[r²SCAN with HSE06 band edges] arsenopyrite-type RuSbS, O_S defect (remark: further charges may be stable): unpaired electron count at charge 0 = 0.00, unpaired electron count at charge -1 = 1, unpaired electron count at charge -2 = 0.00
[r²SCAN with HSE06 band edges] yttrium aluminum garnet (Y3Al5O12), Mo_Y defect: unpaired electron count at charge +3 = 0.00, unpaired electron count at charge +2 = 1, unpaired electron count at charge +1 = 2, unpaired electron count at charge -1 = 0.00
[r²SCAN with HSE06 band edges] Cs3ZnH5 (I4/mcm), interstitial Li (remark: further charges may be stable): unpaired electron count at charge +1 = 0.00, unpaired electron count at charge 0 = 1
[r²SCAN+rVV10 with HSE06 band edges] Ba2SiSe4 (P2_1/m), V_Se defect, Wyck. 4f, x/a = 0.01, y/b = 0.51, z/c = 0.28 (remark: further charges may be stable): unpaired electron count at charge +2 = 0.00, unpaired electron count at charge +1 = 1, unpaired electron count at charge 0 = 0.00
[r²SCAN+rVV10 with HSE06 band edges] LaInGeS4 (P2_1), Zr_La defect: unpaired electron count at charge +1 = 0.00, unpaired electron count at charge 0 = 1
[r²SCAN+rVV10 with HSE06 band edges] CdGaSbSe (R3m), Se vacancy: unpaired electron count at charge 0 = 0.00, unpaired electron count at charge -1 = 1, unpaired electron count at charge -2 = 0.00
[r²SCAN with HSE06 band edges] lithiowodginite (LiTa3O8), V_O defect, 8f site, fractional coordinates 0.15, 0.05, 0.06 (remark: further charges may be stable): unpaired electron count at charge +2 = 0.00, unpaired electron count at charge +1 = 1, unpaired electron count at charge 0 = 0.00
[r²SCAN with HSE06 band edges] BaPdTeO6 (P312), O_i defect: unpaired electron count at charge +1 = 1, unpaired electron count at charge 0 = 0.00
[r²SCAN+rVV10 with HSE06 band edges] BaCaMgSbP (Cmc2_1), Ni_Mg defect: unpaired electron count at charge +1 = 3, unpaired electron count at charge 0 = 2, unpaired electron count at charge -1 = 1
[r²SCAN with HSE06 band edges] SrAs2O6 (P-31m), As_i defect: unpaired electron count at charge +5 = 0.00, unpaired electron count at charge +3 = 0.00, unpaired electron count at charge +1 = 0.00, unpaired electron count at charge 0 = 1, unpaired electron count at charge -1 = 0.00
[r²SCAN with HSE06 band edges] calcium selenogallate (Fddd), N_Se defect, Wyckoff position 32h (0.0, 0.09, 0.25) (remark: further charges may be stable): unpaired electron count at charge 0 = 1, unpaired electron count at charge -1 = 0.00
[r²SCAN+rVV10 with HSE06 band edges] Zn4TeSe3 (P-43m), Zn vacancy (remark: further charges may be stable): unpaired electron count at charge +2 = 0.00, unpaired electron count at charge +1 = 1, unpaired electron count at charge 0 = 0.00, unpaired electron count at charge -1 = 1, unpaired electron count at charge -2 = 0.00
[r²SCAN+rVV10 with HSE06 band edges] BaGa2Se4 (Cccm), F_Se defect, 8l Wyckoff site, x = 0.24, y = 0.91, z = 0: unpaired electron count at charge +1 = 0.00, unpaired electron count at charge 0 = 1, unpaired electron count at charge -1 = 0.00
[r²SCAN with HSE06 band edges] yttrium vanadate (Cmcm), Si_V defect (remark: further charges may be stable): unpaired electron count at charge 0 = 1, unpaired electron count at charge -1 = 0.00
[r²SCAN with HSE06 band edges] ZnBeSe2 (I-42d), interstitial Se: unpaired electron count at charge +2 = 0.00, unpaired electron count at charge +1 = 1, unpaired electron count at charge 0 = 0.00, unpaired electron count at charge -2 = 0.00
[r²SCAN with HSE06 band edges] Y(CN2)F (P2_1/m), F_i defect (remark: further charges may be stable): unpaired electron count at charge 0 = 1, unpaired electron count at charge -1 = 0.00